Crystal	Symmetry	Functional	Remark	Total magnetic moment [μB/formula unit]
KThPt2	Pmmn	r2SCAN+rVV10	-	0.00
Cu3Mg4ThO12	Im-3	DFT (r2SCAN)	the magnetic order is undecided	3.0
Li2MnWO6	R-3	DFT (r2SCAN)	-	0.00
NiBe3O	P-4m2	DFT (r2SCAN)	the magnetic order is undecided	0.2
Li4CuHgO4	Pmm2	DFT (r2SCAN)	-	0.00
Cs4OI2	I4/mmm	DFT (PBE)	-	0.00
HfZr7Mo8O32	I-42m	r2SCAN+U	-	16.00
Cu3Hg2In3Te8	P-4	r2SCAN+rVV10	-	0.00
CsSc2Hf5N8	R-3m	DFT (r2SCAN)	-	0.00
PrRhTe	F-43m	r2SCAN+rVV10	4f moments left out	0.00
Au2SbAsTe2	P1	r2SCAN+rVV10	-	0.00
Mg2BiN	R-3m	r2SCAN+rVV10	-	0.00